Computed values

Compound; Symmetry; System; Theory; Remark; Result
Ag2Ta4O11; R-3c; fluorine dopant on an oxygen site (F_O), crystallographic site 36f, atomic coordinates (0.03, 0.28, 0.53); r2SCAN with HSE06 band edges; further charges may be stable; "(+1/0) level relative to the valence band maximum 4.13 eV; (+1/0) level's depth below the conduction band minimum 0.00 eV"
Pd8Pt2Cu; C2/m; -; r2SCAN; -; density of electronic states at εF 1.40 per eV per atom
Cs2LiAlBi2; Ibam; -; r2SCAN+rVV10; -; "occupation n_5p per Cs atom 5.9; VBM-referenced center of mass of the occupied Cs 5p partial DOS -9.67 eV; occupation n_3p per Al atom 1.9; occupation n_6s per Bi atom 1.7; VBM-referenced center of mass of the occupied Bi 6s partial DOS -10.23 eV; occupation n_6p per Bi atom 4.2"
Tl2SmP2S7; C2/c; -; r2SCAN+rVV10; 4f levels left out; "calculated Eg^dir 2.47 eV; calculated electronic band gap Eg with SOC included 2.40 eV; calculated spin-orbit-corrected direct band-gap energy 2.42 eV"
LuTa3O9; P21/m; n-type conduction; HSE06+SOC; -; "S (900 K, doping 1e+18 cm⁻³) -741 μV K⁻¹; S (900 K, doping 1e+19 cm⁻³) -543 μV K⁻¹; S (900 K, doping 1e+20 cm⁻³) -346 μV K⁻¹; S (900 K, doping 1e+21 cm⁻³) -159 μV K⁻¹"
Mg6Zn3Ga; P63mc; -; r2SCAN; -; "shear modulus G 29 GPa; modulus of elasticity in tension 74 GPa"
CoTiO3; R-3; -; HSEsol; -; highest Γ phonon frequency (with NAC) 784 cm-1
HoAuGe; P63mc; -; HSE06; 4f levels left out; calculated VBM–CBM gap 0.0 eV
hexagonal barium titanium selenide; -; valence-band holes; r2SCAN+SOC; The undoped crystal's own electrons and holes change the coefficient by 10 μV/K or more up to 10²¹ per cm³ at 300 K, up to 10²¹ at 600 K and up to 10²¹ at 900 K, and the second set's often at heavier doping and lower temperature too. Those values, of which some even have their sign reversed, hang on the overlap, and on giving electrons and holes the same relaxation time. r2SCAN can close a real gap. HSE06 gives these bands no gap; "S (300 K, doping 1e+18 cm⁻³) -28 μV K⁻¹; S (300 K, doping 1e+19 cm⁻³) -28 μV K⁻¹; S (300 K, doping 1e+20 cm⁻³) -25 μV K⁻¹; S (300 K, doping 1e+21 cm⁻³) 48 μV K⁻¹"
Mg4Ni7Ge6; Im-3m; -; r2SCAN; -; "NN Ni–Ge separation 2.41 Å; NN Mg–Ni separation 2.75 Å"
Ni2SbTe; Pbcm; -; r2SCAN; -; "CIE 1976 lightness 81; color coordinate a* 1; b* (CIELAB color) 20; chroma in the CIE L*a*b* colour space 20"
Ta3Mo4; R-3m; -; r2SCAN; -; average volume per atom 16 Å³/atom
RhIn3 (111) surface; P42/mnm; top layer a half-occupied layer of In, then In; r2SCAN; -; isotropic surface stress f (tensile positive) 1.5 N/m
RbK2Tl3Br6; C2/m; -; HSE06; -; calculated VBM–CBM gap 4.1 eV
Ru3Co3Ni; I4mm; biaxial ε∥ = -4.5%, (001) plane; PBEsol+DMFT; -; "highest long-lived on-site d-electron moment in the paramagnetic (PM) phase 0.441 μ_B; maximum equal-time d-shell moment 1.574 μ_B; quasiparticle mass renormalisation 1.578"
KCuRhBr6; C2; -; r2SCAN+rVV10; -; ΔEf -0.8 eV per atom
BaCu2O2(112) [I41/amd] with a ruthenium(10-11) [P63/mmc] overlayer; -; -; r2SCAN+rVV10; -; "shortest nearest-neighbor distance across the interface 1.96 Å; interface dipole 1.88 eV"
LaV3O9; C2221; -; r2SCAN; -; static dielectric constant κ 10
CaPt3Ga2 (10-10) surface; P6/mmm; top layer a half-occupied layer of Ga, then CaPt; r2SCAN; -; work function φ 4.0 eV
PtCu2Zn; I-4m2; -; r2SCAN; -; "average Pt Bader charge -0.86 e; average Cu Bader charge 0.18 e; average Zn Bader charge 0.50 e"
La6CoSn2; Fm-3m; -; r2SCAN; -; net magnetization 0.0 Bohr magnetons per atom
Pt5LiAg2; I4/mmm; biaxial ε∥ = -3%, (001) plane; r2SCAN; -; strain perpendicular to the (001) plane 3.561 %
In4GeS3 (100) surface; I4/mmm; top layer In4GeS3, then In4GeS3; r2SCAN; -; specific surface energy 0.3 J/m2
KCaSbI6; P312; -; r2SCAN+rVV10; -; "electric field gradient Vzz at I 36.6 ×10²¹ V/m²; I quadrupolar asymmetry parameter ηQ 0.46; abs(CQ) for I 609 MHz; highest-frequency I NQR line 176 MHz"